Simulation summary

With GGA-PBEsol, we obtain for orthorhombic Sn<sub>2</sub>LaPt [#63] a cell volume of 378.9 Å³ and a number of formula units Z of 4. Calculations on orthorhombic Cs<sub>2</sub>RbKH<sub>4</sub> [#65] with OFR2 yield a conventional cell volume of 444.7 Å³ and a number of formula units Z of 2. With DFT-LDA, we obtain for rhombohedral LiZrS<sub>2</sub> [#160] a volume of the conventional unit cell (hexagonal axes, Z = 3) of 206.4 Å³. Calculations on RuPdSi [P4/nmm] with r²SCAN yield a volume of the unit cell of 88.83 Å³ and a number of formula units Z of 2. Calculations on GaTaC2 [P63mc] with PET-OMat-S+D3(BJ) (machine-learned potential) yield a volume of the conventional unit cell of 107.9 Å³, a number of formula units Z of 2 and a volume per atom of 13.48 Å³. With GGA-PBEsol, we obtain for GeSi3 [P3m1] a volume of the unit cell of 82.47 Å³ and a number of atoms in the cell of 4. Calculations on rhombohedral LaNiPt<sub>2</sub>Al<sub>4</sub> [#166] with r²SCAN yield a volume of the unit cell (hexagonal axes, 24 atoms) of 420.0 Å³ and a volume per atom of 17.50 Å³. Calculations on cubic VCr<sub>2</sub>Mn [#216] with GGA-PBEsol yield a unit cell volume of 180.4 Å³ and a number of formula units Z of 4.